Task: estimate the DFT-r2SCAN result for the scandium manganese titanium oxide Sc2MnTiO6 (space group No. 146).
Answer: highest spin moment of any atom 4.442 μB

Task: estimate the DFT-r2SCAN result for the vanadium molybdenum telluride V2MoTe6 (space group No. 187).
Answer: highest spin moment of any atom 1.229 μB

Task: estimate the HSE12s result for a (100) thin film of Ca2CuFeO3S (ca. 8 Å thick, outermost iron exchanged for manganese).
Answer: highest spin moment of any atom 4.121 μB

Task: estimate the DFT-HSE06 result for CaFeOTe (space group P21/m) (+2% biaxial strain in the (001) plane, other dimensions held).
Answer: highest spin moment of any atom 3.542 μB

Q: What does r2SCAN+D3(BJ) give for O (space group No. 136) (at a pressure of 3 GPa)?
A: The highest spin moment of any atom is 0.657 μB.

Task: estimate the r2SCAN+rVV10 result for ReTe2Cl12 (space group No. 2) (uniaxial [001] strain of -1.2%).
Answer: highest spin moment of any atom 2.394 μB, E_strained − E_unstrained 0.435 meV per atom and tension-positive uniaxial stress -0.315 GPa

Q: What does AK13 give for NiCr2SnO6 (space group R3)?
A: The highest spin moment of any atom is 2.989 μB.

Task: estimate the DFT-HSE06 result for CrV2MoO6 (space group R3) (remark: doubtful).
Answer: highest spin moment of any atom 2.661 μB

Q: What does EV93 give for MnBeSe2 (space group P-4m2) (spins up-up-down)?
A: The highest spin moment of any atom is 4.221 μB.

Q: What does PBEsol+U give for cubic MnZrF6 (under biaxial strain of -1% in the (001) plane)?
A: The highest spin moment of any atom is 4.693 μB.

Task: estimate the DFT-PBEsol result for Gd2CrO6 (space group I-42m) (on the lattice of Gd2MoO6).
Answer: highest spin moment of any atom 6.785 μB

Q: What does DFT-HSE06 give for Pb2UCoO6 (space group Fm-3m)?
A: The highest spin moment of any atom is 2.622 μB.

Q: What does DFT-r2SCAN give for the lithium magnesium iron oxide LiMgFeO3 (space group No. 5)?
A: The highest spin moment of any atom is 3.995 μB.

Q: What does SCAN0 give for neutral V_{As} (site 2 of 5) in In4Al2PAs5 (space group No. 156) (calculated in a cell of 36 atoms)?
A: The highest spin moment of any atom is 0.086 μB.

Task: estimate the DFT-HSE06 result for VSn2PtSe8 (space group P3m1) (+1.6% uniaxial strain along [0001], other dimensions held).
Answer: highest spin moment of any atom 1.532 μB

Task: estimate the DFT-HSE06 result for the niobium ruthenium iridium oxide Nb2RuIrO8 (space group No. 44).
Answer: highest spin moment of any atom 0.807 μB

Task: estimate the DFT-PBEsol result for beta-CoB4O7 (magnetic ordering: ferromagnetic).
Answer: highest spin moment of any atom 2.483 μB

Q: What does DD-r2SCANH give for MnS6F2 (space group No. 12) (ferromagnetic (110) sheets with alternating magnetization)?
A: The highest spin moment of any atom is 4.617 μB.

Q: What does DFT-HSE06 give for the chromium palladium oxide CrPd2O6 (space group No. 12) (ferromagnetic (010) sheets with alternating magnetization)?
A: The highest spin moment of any atom is 2.038 μB.

Task: estimate the DFT-HSE06 result for a (100) thin film of rubidium nickel oxide Rb3NiO2 (ca. 9 Å thick, outermost rubidium exchanged for cesium).
Answer: highest spin moment of any atom 0.940 μB

Q: What does rSCAN give for Cs2MnCl4Br2 (space group No. 139)?
A: The highest spin moment of any atom is 3.129 μB.

Q: What does Hartree-Fock give for LiFeHf2O6 (space group R3) (on the lattice of LiFeTi2O6)?
A: The highest spin moment of any atom is 4.542 μB.

Q: What does DFT-HSE06 give for intermetallic HfCrRuAl (space group No. 216) (biaxially strained by +2.4% in the (111) plane, cell otherwise fixed)?
A: The highest spin moment of any atom is 3.464 μB.

Task: estimate the HISS result for the (10-10) surface plane of cesium strontium manganese bromide Cs2SrMnBr6 (space group No. 164) (6.7 Å thick).
Answer: highest spin moment of any atom 4.708 μB

Q: What does DFT-HSE06 give for the (010) surface plane of strontium gadolinium oxide Sr2GdO4 (space group No. 55) (15.1 Å thick)?
A: The highest spin moment of any atom is 6.822 μB.

Task: estimate the LDA+U result for C2H8MnN2O4Te2 (space group No. 14) (at a pressure of 8 GPa).
Answer: highest spin moment of any atom 4.559 μB

Q: What does PBEsol+U give for the copper chromium gallium oxide Cu2CrGaO4 (space group No. 12)?
A: The highest spin moment of any atom is 2.724 μB.

Task: estimate the DFT-r2SCAN result for the (110) surface plane of vanadium oxide VO2 (space group No. 63) (14.0 Å thick).
Answer: highest spin moment of any atom 1.513 μB

Task: estimate the r2SCAN0 result for the cesium ruthenium oxide CsRuO3 (space group No. 14) (remark: not the ground state; doubtful).
Answer: highest spin moment of any atom 0.671 μB

Task: estimate the DFT (LDA) result for the niobium vanadium bromide NbVBr6 (space group No. 162) (lattice fixed to that of NbVI6).
Answer: highest spin moment of any atom 1.912 μB

Task: estimate the rVV10 result for Fe2I5Br (space group No. 8) (remark: doubtful: the run may have ended in a false, metastable or unconverged electronic or spin state).
Answer: highest spin moment of any atom 1.048 μB

Task: estimate the DFT-PBEsol result for ScAg2CoF7 (space group Imma) (remark: not the ground state).
Answer: highest spin moment of any atom 2.584 μB